Q: What does r2SCAN give for Zr4TiN5 in R-3m, rhombohedral?
A: The enthalpy of formation is -1.9 eV/atom.

Task: estimate the r2SCAN result for CaIrAlGa5 in P4mm, tetragonal.
Answer: enthalpy of formation -0.4 eV/atom